First-principles data

compound & space group & method & average volume per atom [Å^3/atom] \\
\hline
GaPOTeSe2 & P1 & SevenNet-l3i5 (machine-learned potential) & 28 \\